tetragonal La₂Ag₄InSn₃ [P4̄m2] | r2SCAN meta-GGA | partial DOS of La 5d states at E_F per eV and La atom 0.61 | partial DOS of La 4f states at E_F per eV and La atom 0.11 | partial DOS of Ag 4d states at E_F per eV and Ag atom 0.066 | partial DOS of In 5s states at E_F per eV and In atom 0.070 | partial DOS of In 5p states at E_F per eV and In atom 0.33 | partial DOS of Sn 5s states at E_F per eV and Sn atom 0.028
monoclinic osmium disilicide (OsSi₂) [C2/m], hole carriers | r²SCAN with spin–orbit coupling (remark: The undoped crystal's own electrons and holes change the coefficient by 10 μV/K or more up to 10²⁰ per cm³ at 300 K, up to 10²⁰ at 600 K and up to 10²¹ at 900 K, and the second set's often at heavier doping and lower temperature too. Those values hang on the overlap, and on giving electrons and holes the same relaxation time. HSE06 gives these bands a gap of 0.24 eV) | thermopower S with 1e+18 carriers/cm³ at 900 K 39 μV/K | thermopower S with 1e+19 carriers/cm³ at 900 K 40 μV/K | thermopower S with 1e+20 carriers/cm³ at 900 K 52 μV/K | thermopower S with 1e+21 carriers/cm³ at 900 K 83 μV/K
diamond cubic elemental silicon, temperature: 600, bands: hse06, carriers: holes, doping: 19 | phonons at Γ and the response to a field (r²SCAN) | relative permittivity ε_r (static, AMSET input) 11.7
cubic SrTiO₃(100) covered by bcc Cs(100) | r²SCAN+rVV10 (remark: this method failed a lab check: work of separation) | interfacial work of separation 0.679 J/m²
monoclinic Y₃Pt₄Ga₂ [C2/m] | r2SCAN meta-GGA | bandgap calculated with spin–orbit coupling (SOC) 0.00 eV
tetragonal CaLiBi [P4/nmm] | PET-OMat-S (machine-learned potential) | C44 25.36 GPa | ν (Hill average) 0.203 | polycrystalline longitudinal sound velocity 3.423 km s⁻¹ | polycrystalline shear wave velocity 2.090 km s⁻¹ | Debye temperature from elastic constants 229.3 K
tetragonal ZrNi₅Sb [P4/mmm] | r2SCAN meta-GGA | real permittivity ε′ at 633 nm -14 | imaginary relative permittivity (2nk) at 633 nm 43
tetragonal BaCoAuP [P4/nmm] | BEEF-vdW (remark: doubtful: it includes the strain energy of another functional's geometry) | formation enthalpy -0.68 eV per atom